{"compound": "MnTiO3", "space_group": "R3c", "method": "rigid-ion Morse (force field)", "volume of the unit cell (hexagonal axes, Z = 6) [Å³]": 322.6, "volume per atom [Å³]": 10.75}
{"compound": "TeOSe", "space_group": "P21/m", "method": "HSE06+D3(BJ)", "volume of the unit cell (Z = 2) [Å³]": 114.2, "volume per atom [Å³]": 19.04}
{"compound": "Ho5S4", "space_group": "R-3m", "method": "r²SCAN", "volume of the unit cell (hexagonal axes) [Å³]": 597.5, "number of formula units Z": 3}
{"compound": "Pd4MnNi4", "space_group": "I4/mmm", "method": "GGA-PBEsol", "volume of the unit cell [Å³]": 226.4, "number of atoms in the cell": 18}
{"compound": "Na2O", "space_group": "P63/mmc", "method": "r²SCAN", "volume of the unit cell (6 atoms) [Å³]": 76.01, "volume per atom [Å³]": 12.67}
{"compound": "Ta3TiRh4", "space_group": "I4/mmm", "method": "HSE", "volume of the unit cell [Å³]": 244.8, "number of formula units Z": 2}
{"compound": "W2Mo3S6Se4", "space_group": "Cm", "method": "rev-vdW-DF2", "volume of the unit cell [Å³]": 569.2, "number of atoms in the cell": 30, "volume per atom [Å³]": 18.97}
{"compound": "BaAlSn", "space_group": "P-6m2", "method": "PET-MAD-S 1.6 (machine-learned potential)", "volume of the unit cell [Å³]": 97.46, "number of formula units Z": 1}
{"compound": "Mg4Hf2Zr2Cu3AgIn4", "space_group": "Cmm2", "method": "GGA-PBEsol", "volume of the unit cell [Å³]": 601.6, "number of formula units Z": 2}
{"compound": "Sr3Cu2O4Cl2", "space_group": "I4/mmm", "method": "r²SCAN", "volume of the unit cell [Å³]": 352.0, "number of formula units Z": 2}
{"compound": "Sr2YZrAs4", "space_group": "P2/m", "method": "r2SCAN+rVV10", "volume of the unit cell [Å³]": 208.6, "number of formula units Z": 1}
{"compound": "RhZn3Sb3", "space_group": "P21/m", "method": "r2SCAN+rVV10", "volume of the unit cell [Å³]": 275.9, "number of atoms in the cell": 14}
{"compound": "Cu2InScO4", "space_group": "P-3m1", "method": "GGA-PBE", "volume of the unit cell [Å³]": 109.4, "number of atoms in the cell": 8, "volume per atom [Å³]": 13.67}
{"compound": "Li2RhO3", "space_group": "Immm", "method": "r²SCAN", "volume of the unit cell (12 atoms) [Å³]": 104.3}
{"compound": "NaMoIn2F6", "space_group": "Fm-3m", "method": "r2SCAN+rVV10", "volume of the unit cell [Å³]": 621.7, "number of atoms in the cell": 40}
{"compound": "HgBe3S2Te2", "space_group": "P3m1", "method": "GGA-PBEsol", "volume of the unit cell [Å³]": 167.5, "number of formula units Z": 1, "volume per atom [Å³]": 20.94}
{"compound": "IrNiSi4", "space_group": "R-3m", "method": "OFR2", "volume of the unit cell (hexagonal axes, Z = 3) [Å³]": 255.1}
{"compound": "Pd8Pt7NbF48", "space_group": "R-3", "method": "r2SCAN0", "volume of the unit cell (hexagonal axes, 192 atoms) [Å³]": 2561, "volume per atom [Å³]": 13.34}
{"compound": "RbNa2FeO2", "space_group": "I4/mmm", "method": "r²SCAN", "volume of the unit cell (Z = 2) [Å³]": 211.0}
{"compound": "MnRhSi", "space_group": "Pnma", "method": "MACE-MPA-0 (machine-learned potential)", "volume of the unit cell (Z = 4) [Å³]": 166.1}
{"compound": "Ba2CuTaO6", "space_group": "Fm-3m", "method": "GGA-PBE", "volume of the unit cell (Z = 4) [Å³]": 541.6}
{"compound": "zinc-blende FeN", "space_group": "F-43m", "method": "LDA", "volume of the unit cell (Z = 4) [Å³]": 71.70}
{"compound": "InGa3Al2AsSb5", "space_group": "P1", "method": "MACE-MPA-0 (machine-learned potential)", "volume of the unit cell (Z = 1) [Å³]": 355.4, "volume per atom [Å³]": 29.62}
{"compound": "AlAsO4", "space_group": "F-43m", "method": "GGA-PBE", "volume of the unit cell (24 atoms) [Å³]": 490.6}